Calculated properties

Formula  Symmetry  System  Theory  Remark  Result
RbSr2LaBr8  P2/m  -  r²SCAN+rVV10  -  me* (DOS) 37 m0; Nc at 300 K 5.5e+21 cm⁻³; energy separation to the next conduction band 0.03 eV; effective mass of holes 5.8 m0; hole DOS mass mdh 8.0 m0; valence-band effective DOS at 300 K 5.7e+20 cm⁻³
Sr₅Al₁₀Si₁₄O₄₈  P1, triclinic  -  r2SCAN meta-GGA  -  minimum Si–O interatomic distance 1.58 Å; minimum Al–O interatomic distance 1.70 Å; minimum Sr–O interatomic distance 2.38 Å
PdTeO4  P21/c  -  r2SCAN meta-GGA  -  principal EFG component Vzz at the Te site -24.1 ×10²¹ V/m²; asymmetry parameter of the electric field gradient at Te 0.14
Mg2SnSiN4  Pmn21  -  HSE06 with spin-orbit coupling  -  n-side electron DOS mass 0.30 m0; theoretical minimum direct gap minus fundamental gap 0.00 eV
PtOF2  Pca21  Tb on Pt's site  HSE06 hybrid DFT  further charges may be stable; 4f levels left out  (0/-1) acceptor level above the valence band 0.71 eV; (0/-1) acceptor level below the conduction band 1.70 eV
W₃Ta intermetallic  Pm-3n, cubic  -  DFT (PBEsol)  without LO-TO splitting  highest Γ-point phonon frequency 231 1/cm
strontium silver gold nitride (Sr₄AgAuN₂)  Amm2, orthorhombic  -  r2SCAN meta-GGA  -  ΔHf -0.64 eV/atom
barium manganese tantalum oxide (Ba₃Mn₂TaO₉)  C2/m, monoclinic  -  r²SCAN+U  -  theoretical band gap 1.00 eV